r²SCAN+rVV10 gives C17H15FO3S (space group P-1) a formation energy of -0.21 eV per atom.

r²SCAN with HSE06 band edges gives the Ge self-interstitial (Ge_i) in spinel germanium nitride (in equilibrium with the phases into which the crystal would decompose) (remark: further charges may be stable) a formation energy with Fermi level in mid gap of 7.08 eV.

r²SCAN gives KPt3AlO8 (space group Cm) a field gradient Vzz (K) of 3.03 ×10²¹ V/m², a field gradient's asymmetry (K) of 0.37, a quadrupole coupling size (K) of 4.42 MHz, a highest NQR line (K) of 2.26 MHz, a field gradient Vzz (Al) of 1.11 ×10²¹ V/m² and a field gradient's asymmetry (Al) of 0.65.

PBEsol+DMFT predicts that Mg substituting for Zn in Ru2ZnAl3 (space group P4/mmm) (1 in 4) has a largest lasting moment of a d shell in the paramagnet of 0.053 μB and a largest instantaneous moment of a d shell of 1.364 μB.

r²SCAN+rVV10 gives Y6PdTe2 (space group Pnma) a mean Bader basin volume (Y) of 22.8 Å³, a mean Bader basin volume (Pd) of 37.8 Å³ and a mean Bader basin volume (Te) of 39.4 Å³.

r²SCAN gives Ti3Si (space group Cmcm) a volume of 16.2 Å³ per atom.

r²SCAN gives Mn5Se8 (space group P-3m1) a nearest neighbours (Mn–Se) of 2.50 Å.

r²SCAN predicts that Sc5Au4Al (space group P4/mmm) has a mean Bader basin volume (Sc) of 11.3 Å³, a mean Bader basin volume (Au) of 28.0 Å³ and a mean Bader basin volume (Al) of 25.4 Å³.

r²SCAN+U+rVV10 gives TlV2Br6 (space group C2/m) a magnetisation of 0.21 T and a spin polarisation at Fermi level of 100 %.

r²SCAN+rVV10 gives silicon monotelluride (space group Cmc2_1) a theoretical least direct gap slope with log volume of -1.83 eV and a hydrostatic bulk modulus of 23.1 GPa.

r²SCAN predicts that Rb2SrPuO6 (space group Fm-3m) has a highest NQR line (O) of 0.944 MHz.

r²SCAN+rVV10 shifted to the HSE06 gap gives NaPmIn2I6 (space group R3) (remark: 4f levels left out) an onset of direct absorption at 1 per μm of 3.35 eV, a theoretical onset above band gap of 0.10 eV, an onset of direct absorption at 10 per μm of 3.44 eV, a direct absorption at 589 nm of 0.00 per μm and an efficiency of an ideal solar cell 0.5 μm thick by direct absorption of 1.9 %.

r²SCAN predicts that the Ti 2p core level of Ti2AlC MAX phase (space group P63/mmc) (reference: titanium, in space group 194) has a binding energy from the Fermi level of 453.80 eV, a binding energy shift of 0.00 eV, an initial state part of the shift of -0.27 eV and a screening part of the shift of 0.28 eV.

r²SCAN gives Zr6AgAu (space group I4/mmm) an interband ε2 (3 eV) of 13 and an interband ε2 (5 eV) of 8.2.

r²SCAN+SOC gives the (1 0 0) surface plane of Mg3Ru (space group I4/mmm) (10.2 Å film) (remark: doubtful: the cell's symmetry or starting geometry may have kept it from a lower structure) a work function of 3.77 eV.

r²SCAN predicts that ordered Ba2.5Sr0.5Zn2 (space group P4/mmm) has a mean Bader basin volume (Ba) of 34.5 Å³, a mean Bader basin volume (Sr) of 62.1 Å³ and a mean Bader basin volume (Zn) of 38.8 Å³.

r²SCAN predicts that Mn5B3 (space group I4/mcm) has a mean interband ε2 from 800 to 2500 nm of 44.

r²SCAN predicts that Mo3Ge2Si4 (space group Immm) has a bulk modulus of 204 GPa.

PBEsol predicts that LaRu2FeO6 (space group R3) (remark: doubtful) has a volume of 11.3 Å³ per atom.

r²SCAN predicts that a neutral Pt monovacancy (V_Pt) (next to 4 Ir and 8 Pt) in Ir4Pt5 (space group I4/mmm) (27-atom cell, Ir-rich) has a formation energy of 0.97 eV.

r²SCAN with HSE06 band edges gives O vacancy in wurtzite ZnO (space group P63mc) (remark: further charges may be stable) a zero phonon line (electron capture at charge +1) of 1.31 eV, a relaxation energy (electron capture at charge +1) of 0.98 eV, a mean phonon energy (electron capture at charge +1) of 24 meV, a lower bound on the Huang Rhys factor (electron capture at charge +1) of 40.3 and a classical barrier to nonradiative capture (electron capture at charge +1) of 0.03 eV.

r²SCAN+rVV10 predicts that C7H15F6N2O2P (space group P21) has a distance to the next valence band of 0.06 eV.

PBEsol gives Ba2NiPdO6 (space group P-3m1) (remark: doubtful) a mean electronic relative permittivity of 6.118 and a long-wavelength refractive index (mean over directions) of 2.474.

r²SCAN gives Y4Pt5Zn (space group C2/m) (remark: metallic, and in good metals electrons carry most of the heat) a bulk over shear modulus of 3.24, a longitudinal sound speed of 3.88 km/s, a transverse sound speed of 1.82 km/s, a mean sound speed of 2.04 km/s, a Debye temperature of 223 K and a minimum lattice thermal conductivity of 0.56 W/(m K).